Simulation summary

Th10Pt8Sn5 in Fmm2
functional: r²SCAN
remark: the magnetic order is undecided
magnetic moment: 0.5 μB/formula unit

CaY3Si8CN13 in P3
functional: r²SCAN
magnetic moment: 0.00 μB/formula unit

Sr4BiAsO in I4mm
functional: r2SCAN+rVV10
total magnetic moment: 0.00 μB/formula unit

ThAlSi in P-6m2
functional: PBEsol
total magnetic moment: 0.00 μB/formula unit

Rh2GeSi in Pmc2_1
functional: r²SCAN
total magnetic moment: 0.00 μB per formula unit

V2MnCo3 in P-3m1
functional: r2SCAN+rVV10
magnetic moment: 7.81 μB per formula unit

BaBe2Ge2O7 in Pmn2_1
functional: r²SCAN
magnetic moment per formula unit: 0.00 μB

Tl2BiPuS4 in P2/m
functional: r2SCAN+rVV10
total magnetic moment: 0.00 μB/formula unit